When Ca3Ga5 in Cmcm is calculated with DFT (r2SCAN), the orientationally averaged coefficient of linear thermal expansion α_L at 300 K from fully quasiharmonic r²SCAN calculations is 18.7 ×10⁻⁶ K⁻¹, the absolute ratio of negative- to positive-Grüneisen mode contributions to thermal expansion at 300 K, calculated with r²SCAN is 0.00 %, the r²SCAN coefficient of thermal expansion along the direction of lowest expansion at 300 K is 14.9 ×10⁻⁶ K⁻¹ and the maximum coefficient of linear thermal expansion in any direction at 300 K (r2SCAN) is 19.5 ×10⁻⁶ K⁻¹. When a-SiO2/largely crystalline HfO2 with a dipole layer of mixed oxide, 75% Pa plus 25% B is calculated with DFT (r2SCAN) (remark: a learned potential made the glass), the shift in threshold voltage is -0.244 V, the increase in total thickness (Δd) is 3.013 angstrom and the energy per cation relative to the crystalline oxide is 0.195 eV. We ran DFT (r2SCAN) on FeNi5Pt6 in Immm and found that its local magnetic moment on Fe is 3.40 Bohr magnetons. When TaV4W5 in P4/mmm is calculated with DFT (r2SCAN), the R(450 nm) is 54 %, the R(550 nm) is 55 %, the R(633 nm) is 57 % and the R(650 nm) is 57 %. We ran DFT (r2SCAN) on ScZr2Zn9 in R-3m and found that its minimum Zn–Zn interatomic distance is 2.55 angstrom, its nearest-neighbour Zr–Zn distance is 2.99 angstrom and its nearest-neighbour Sc–Zn distance is 3.00 angstrom. When I4/mmm WSi2(001) on Fm-3m CaO(100) is calculated with r2SCAN+rVV10 with HSE06 band edges (remark: this method failed a lab check: a barrier's change between two metals on one substrate), the electron injection barrier is 1.94 eV and the hole injection barrier is 3.37 eV. When MgMnCrS4 in C2/c is calculated with DFT (r2SCAN), the formation energy per atom is -1.15 eV/atom. We ran r2SCAN+rVV10 with HSE06 band edges on Fm-3m KI(100) on I4/mmm Sr4P2O(001) and found that its band offset VBM(KI) − VBM(Sr4P2O) is -1.81 eV and its band offset CBM(KI) − CBM(Sr4P2O) is 0.991 eV. We ran DFT (r2SCAN) on ScTa4Mn5 in P4/mmm and found that its shear modulus is 91.1 GPa, its elastic modulus is 228 GPa, its Poisson's coefficient ν is 0.25, its mass per unit volume is 11.3 g cm⁻³, its bulk modulus under hydrostatic loading is 149 GPa and its universal elastic anisotropy (A_U) is 0.26. When S substituting for P complexed with Si substituting for In in zinc-blende indium monophosphide is calculated with hybrid DFT (HSE06), the total magnetization for charge state q = +2 is 0 Bohr magnetons and the total magnetization for charge state q = +1 is 1 Bohr magnetons. We ran DFT (r2SCAN) on MgPtAuZn in F-43m and found that its unscreened Drude plasma energy is 8.36 eV, its energy of the lowest plasmon mode is 14.91 eV, its plasmonic FOM (−Re ε/Im ε) at 633 nm is 1.6, its fraction of incident sunlight absorbed by an opaque specimen is 21 %, its visible light transmittance of a 10 nm film is 40 % and its average interband contribution to Im(ε) in the 800–2500 nm range is 22. We ran DFT (r2SCAN) on Ag2InAlO4 in P-3m1 (at 300 K) and found that its κ_ph is 15 W/m-K, its isotopically pure lattice thermal conductivity is 15 W/m-K, its lattice thermal conductivity κ_L for 100 nm grains is 9.9 W/m-K, its lattice thermal diffusivity α_L is 6.0 mm²/s, its volumetric specific heat at constant volume is 2.56 MJ/(m³ K) and its anharmonic linewidth/frequency (heat-capacity-weighted, %) is 1.9. When Cu2Ag3In4 in C2/m is calculated with DFT (r2SCAN), the absorptive part of the interband relative permittivity at 3 eV is 8.6 and the absorptive part of the interband relative permittivity at 5 eV is 3.1. We ran DFT-PBEsol on Mg2RuIrZn2 in Amm2 (1 + 1 superlattice) and found that its formation energy per atom is -0.13 eV/atom. We ran r2SCAN+rVV10 on CH10AlFN2O6P2 in Cmcm and found that its C 2p orbital occupancy per atom is 3.6, its normalized first moment of the occupied C 2p projected density of states about the VBM is -3.53 eV, its P 3p orbital occupancy per atom is 1.2, its normalized first moment of the occupied P 3p projected density of states about the VBM is -4.48 eV, its O 2p orbital occupancy per atom is 5.1 and its normalized first moment of the occupied O 2p projected density of states about the VBM is -2.16 eV. When WMoRuCo in Pmm2 is calculated with DFT (LDA), the near-Fermi-level density of states (DOS, window half-width ≈ 0.2 eV) is 1.061 states/eV per atom and the Fermi velocity averaged over the Fermi surface is 3.505 10⁵ m/s. When Be2Zn2SeTe3 in Cm is calculated with DFT (r2SCAN) (remark: without LO-TO splitting), the top zone-centre optical mode is 486 cm^-1. When ScAgTiS4 in Imma is calculated with DFT-PBEsol, the calculated energy gap is 0.00 eV. We ran r2SCAN+rVV10 on W2SeS2Te in Cm and found that its mean nearest-neighbour (NN) distance of sulfur for a coordination number of 3 is 2.418 angstrom and its mean nearest-neighbour (NN) distance of selenium for a coordination number of 3 is 2.531 angstrom. When LiV4O10 in P1 is calculated with r2SCAN+U, the K_0 is 31 GPa. When Pr5Ru3Al2 in I213 is calculated with DFT (r2SCAN), the main component V_zz of the EFG tensor at Ru is -14.4 ×10²¹ V/m², the η_Q(Ru) is 0.90, the modulus of the ruthenium nuclear quadrupole coupling e²Qq/h is 160 MHz, the frequency of the uppermost Ru NQR line is 42.9 MHz, the main component V_zz of the EFG tensor at Al is 2.93 ×10²¹ V/m² and the η_Q(Al) is 0.00. We ran r2SCAN+SOC on Ca2Bi2O7 in Imma (remark: The undoped crystal's own electrons and holes change the coefficient by 10 μV/K or more up to 10¹⁹ per cm³ at 900 K, and the second set's often at heavier doping and lower temperature too. Those values, of which some even have their sign reversed, hang on the gap, and on giving electrons and holes the same relaxation time. r2SCAN usually makes a gap too narrow. HSE06 gives these bands a gap of 1.93 eV) and found that its Seebeck coefficient S_a of the undoped material at 600 K is -838 μV K⁻¹, its Seebeck coefficient S_a of the undoped material at 900 K is -561 μV K⁻¹, its undoped b-axis Seebeck coefficient at 600 K is -700 μV K⁻¹, its undoped b-axis Seebeck coefficient at 900 K is -487 μV K⁻¹, its intrinsic Seebeck coefficient along the c axis at 600 K is -644 μV K⁻¹ and its intrinsic Seebeck coefficient along the c axis at 900 K is -446 μV K⁻¹. We ran DFT (r2SCAN) on TiSn7O16 in Immm and found that its Frohlich constant for electrons is 1.21, its e⁻ polaron binding energy is 90 meV, its conduction-band polaron mass is 0.34 mₑ, its Frohlich coupling strength for holes is 2.86, its hole polaron stabilization energy is 217 meV and its hole-polaron mass m_pol is 2.9 mₑ. We ran DFT (r2SCAN) on HfNiPtCu in I-4m2 and found that its shear modulus is 73.5 GPa, its elastic modulus is 196 GPa, its Poisson's coefficient ν is 0.33, its mass per unit volume is 14.4 g cm⁻³, its bulk modulus under hydrostatic loading is 198 GPa and its universal elastic anisotropy (A_U) is 1.0.